r2SCAN predicts that CsTl₂Pb (No. 11) has an energy above the hull (EAH) of 30 meV atom⁻¹, a cohesive energy per atom of 2.09 eV/atom, a DOS at the Fermi level of 0.52 per eV per atom, a bare electronic specific heat coefficient γ of 4.88 mJ/(mol K²), a density ρ of 8.03 g/cm³ and a SOC-corrected formation energy of -0.224 eV/atom.